Computed values

Crystal & Symmetry & Functional & Result \\
\hline
Mg4La4Bi3SbO2 & Amm2 & MACE-MPA-0 (machine-learned potential) & volume of the unit cell 689.6 Å³; number of formula units Z 2 \\
CO2 & C2 & HSE06 & unit cell volume (24 atoms) 217.6 Å³ \\
NaCl-type GaTe & - & HSE06 & unit cell volume (Z = 4) 201.1 Å³ \\
B2NAs & Pm & LDA & conventional cell volume (Z = 3) 119.0 Å³; volume per atom 9.921 Å³ \\
CaGeN & P4/nmm & PBEsol & unit cell volume (6 atoms) 93.31 Å³ \\
ZrTa2B & C2/m & PBEsol & unit-cell volume 132.4 Å³; number of atoms in the cell 8; volume per atom 16.55 Å³ \\
TiSiGe & F222 & PET-OMat-S (machine-learned potential) & unit cell volume 363.9 Å³; number of formula units Z 8; volume per atom 15.16 Å³ \\
NaTl-type LiCd & - & r²SCAN & volume of the conventional unit cell (16 atoms) 297.2 Å³ \\
WICl3 & C2/c & r²SCAN+U+rVV10 & conventional cell volume 1137 Å³; number of formula units Z 8 \\
Hf2FeCo6 & C2/m & r²SCAN & unit-cell volume (Z = 2) 232.3 Å³ \\
W2Ni & I4/mcm & r²SCAN & volume of the unit cell (12 atoms) 168.7 Å³ \\
Hg2AsCl2 & C2/m & r²SCAN+rVV10 & unit-cell volume 1015 Å³; number of formula units Z 8; volume per atom 25.38 Å³ \\